DFT results

| Crystal | Space group | Case | Method | Surface ionization energy [eV] |
|---|---|---|---|---|
| SrBaSi | #62 | (100) facet, 4.2 Å thin film | BLYP | 1.98 |
| In₄CdAs₄Se | #160 | (112̄0) facet, 4.3 Å thin film | DFT-PBEsol | 5.17 |